According to DFT (r2SCAN), tetragonal Pd12CuBi3 (space group #123) has a CIE L* of 85, an a* value of -1, a CIELAB b* (+ yellow, − blue) of 2 and a CIELAB chroma of 2. At the DFT (r2SCAN) level, monoclinic ReN2 (space group #14) shows a CIE L* of 74, an a* value of -2, a CIELAB b* (+ yellow, − blue) of -1 and a CIELAB chroma of 2.